First-principles data

In3P2As (I-4m2) by SevenNet-0 (machine-learned potential) → unit-cell volume 327.8 Å³, number of atoms in the cell 12, volume per atom 27.31 Å³
SrAs2O6 (P6_3/mcm) by r2SCAN → unit-cell volume (18 atoms) 224.3 Å³